First-principles data

Within r2SCAN meta-GGA, Ce2Fe12P7 in P-6, hexagonal is found to have a Drude plasma frequency of 0.95 eV, an rms band velocity at the Fermi level of 1.34 ×10⁵ m/s, a λ × ρ_0 of 90.8 ×10⁻¹⁶ Ω m², an ω_p,min of 0.44 eV, a maximum plasma energy ħω_p of 1.53 eV and a resistivity scaling figure of merit ρλ for the best axis of 39.2 ×10⁻¹⁶ Ω m².
Within r2SCAN meta-GGA, Ni4AuGa3 in P4/mmm is found to have a ρλ figure of merit along the worst transport axis of 10.4 ×10⁻¹⁶ Ω m².
The Ta_{Ag} defect in silver tantalate in R-3c, rhombohedral was studied in DD-RSH-CAM (remark: further charges may be stable), where its (+4/+3) defect level above the top of the valence band equals 4.23 eV, its (+4/+3) defect level below the bottom of the conduction band equals 0.02 eV, its (+3/+2) defect level above the top of the valence band equals 4.24 eV, its (+3/+2) defect level below the bottom of the conduction band equals 0.00 eV, its (+2/+1) defect level above the top of the valence band equals 4.24 eV and its (+2/+1) defect level below the bottom of the conduction band equals 0.00 eV.
Pd5SbTe in P4/mmm, tetragonal was studied in r2SCAN meta-GGA, where its interband ε_2 at 0.5 eV equals 47, its interband ε_2 at 0.75 eV equals 33, its interband ε_2 at 1 eV equals 20, its interband ε_2 at 1.25 eV equals 17, its interband ε_2 at 1.5 eV equals 17 and its interband ε_2 at 2 eV equals 10.
HfFe6Ga6 in Immm, orthorhombic was studied in r2SCAN meta-GGA, where its average volume per atom equals 13.8 Å3/atom.
Within r2SCAN with HSE06 band edges, the V_{Se} defect in β-LiAsSe2 (Wyckoff 4a (0.01, 0.26, 0.52), at the chemical potential limit that most favors the defect) (remark: further charges may be stable) is found to have a formation energy (charge +2, Fermi level at VBM) of -0.18 eV, a formation energy (charge +1, Fermi level at VBM) of 0.32 eV and a formation energy (charge 0, Fermi level at VBM) of 1.45 eV.
Within PET-MAD-S 1.6 (machine-learned potential), Sc2HfZr3Al6 in Imm2, orthorhombic (Imm2 site ordering, fraction of unlike pairs = 67%) is found to have an E − E(Imm2 order, 33% unlike pairs) of -4.499 meV atom⁻¹.
Within r2SCAN meta-GGA, the neutral V_{Se} defect in CuGaSnSe4 in I-4, tetragonal (Se-rich regime) is found to have an E_form of 1.88 eV.
The N_{O} defect in Sc2In4O9 in P-3c1, trigonal (at (x, y, z) = (0.04, 0.36, 0.92), Wyckoff 12g) was studied in r2SCAN with HSE06 band edges (remark: further charges may be stable), where its number of unpaired electrons in the +3 charge state equals 0.00, its number of unpaired electrons in the 0 charge state equals 1 and its number of unpaired electrons in the -1 charge state equals 0.00.
Rb3K3CrBr8 in C2/m was studied in r2SCAN+U+rVV10 shifted to the HSE06 gap, where its E_onset (direct absorption, α = 1/μm) equals 3.10 eV, its computed excess of the optical onset over the energy gap equals 0.06 eV, its E_onset (direct absorption, α = 10/μm) equals 5.31 eV, its α_direct at λ = 589 nm equals 0.00 per μm and its photovoltaic efficiency limit of a 0.5 μm film from direct optical transitions equals 0.6 %.
CuTa2O6 in P21/c was studied in r2SCAN+U, where its average volume per atom equals 11.3 Å3/atom.
Within r2SCAN meta-GGA, Sc4MnGa3 in R-3m is found to have a shortest Sc–Ga distance of 2.83 angstrom and a shortest Sc–Mn distance of 2.92 angstrom.
AgMgGaTe3 in C2221, orthorhombic was studied in G0W0 with spin-orbit coupling, where its computed band gap E_g equals 1.77 eV.
Within r2SCAN+rVV10, C11H13BrO in P21, monoclinic is found to have a ΔE_hull of 168 meV atom⁻¹, a cohesive energy of 4.71 eV atom⁻¹ and a volumetric mass density of 1.60 g/cm3.
Within r2SCAN+rVV10, Y3ScO6 in Ia-3, cubic is found to have a heat of formation of -3.90 eV atom⁻¹.
Within r2SCAN meta-GGA, a (110) film of TbPd2Sn (about 10 Å thick) (remark: doubtful: the cell isn't fully relaxed) is found to have an electronic density of states near the Fermi level (within about 0.2 eV) of 0.905 states/eV per atom, a DOS spin polarization near E_F of -35.17 % and a highest spin magnetic moment among all atomic sites of 6.008 Bohr magnetons.